DFT results

Compound	Symmetry	Theory	Result
YIr2Al4	Pnma, No. 62	r2SCAN meta-GGA	Im ε_inter at ħω = 3 eV 11; Im ε_inter at ħω = 5 eV 6.7
CaRh4In8	I4/mmm, No. 139	r2SCAN meta-GGA	Im ε_inter at ħω = 0.5 eV 83; Im ε_inter at ħω = 0.75 eV 48; Im ε_inter at ħω = 1 eV 31; Im ε_inter at ħω = 1.25 eV 20; Im ε_inter at ħω = 1.5 eV 13; Im ε_inter at ħω = 2 eV 10
K2Ag2Te3	Cmcm, No. 63	r2SCAN+rVV10	Im ε_inter at ħω = 0.5 eV 1.8; Im ε_inter at ħω = 0.75 eV 2.0; Im ε_inter at ħω = 1 eV 2.1; Im ε_inter at ħω = 1.25 eV 3.5; Im ε_inter at ħω = 1.5 eV 3.6; Im ε_inter at ħω = 2 eV 2.5
YScNiCu	Amm2	r2SCAN meta-GGA	Im ε_inter at ħω = 3 eV 11; Im ε_inter at ħω = 5 eV 6.1
BaRuZnGa2	P4/mmm, No. 123	r2SCAN meta-GGA	Im ε_inter at ħω = 0.5 eV 0.74; Im ε_inter at ħω = 0.75 eV 0.92; Im ε_inter at ħω = 1 eV 1.1; Im ε_inter at ħω = 1.25 eV 1.5; Im ε_inter at ħω = 1.5 eV 4.2; Im ε_inter at ħω = 2 eV 11
Sc4Pd7Ga6	Im-3m, No. 229	r2SCAN meta-GGA	Im ε_inter at ħω = 0.5 eV 60; Im ε_inter at ħω = 0.75 eV 58; Im ε_inter at ħω = 1 eV 60; Im ε_inter at ħω = 1.25 eV 43; Im ε_inter at ħω = 1.5 eV 23; Im ε_inter at ħω = 2 eV 12
Ca4RhZn	C2/c, No. 15	r2SCAN meta-GGA	Im ε_inter at ħω = 0.5 eV 83; Im ε_inter at ħω = 0.75 eV 50; Im ε_inter at ħω = 1 eV 35; Im ε_inter at ħω = 1.25 eV 22; Im ε_inter at ħω = 1.5 eV 17; Im ε_inter at ħω = 2 eV 9.2
La3PI3	I4_132, No. 214	r2SCAN+rVV10	Im ε_inter at ħω = 0.5 eV 30; Im ε_inter at ħω = 0.75 eV 14; Im ε_inter at ħω = 1 eV 18; Im ε_inter at ħω = 1.25 eV 11; Im ε_inter at ħω = 1.5 eV 6.3; Im ε_inter at ħω = 2 eV 2.5
SrCaAu2Al2	P-3m1	r2SCAN meta-GGA	Im ε_inter at ħω = 3 eV 3.9; Im ε_inter at ħω = 5 eV 5.6
La2PdPt3Ga2	P3m1	r2SCAN meta-GGA	Im ε_inter at ħω = 0.5 eV 95; Im ε_inter at ħω = 0.75 eV 49; Im ε_inter at ħω = 1 eV 32; Im ε_inter at ħω = 1.25 eV 20; Im ε_inter at ħω = 1.5 eV 12; Im ε_inter at ħω = 2 eV 8.5
Ba2NiTaO6	Fm-3m	r2SCAN+U	Im ε_inter at ħω = 3 eV 0.34; Im ε_inter at ħω = 5 eV 0.78
Mg3Rh3Zn2B	P-62m	r2SCAN meta-GGA	Im ε_inter at ħω = 3 eV 20; Im ε_inter at ħω = 5 eV 6.5